Simulation summary

With r²SCAN+SOC, we obtain for orthorhombic TiCoZn₂ in Pmmn a Co orbital moment for magnetization along the b axis of 0.050 Bohr magnetons.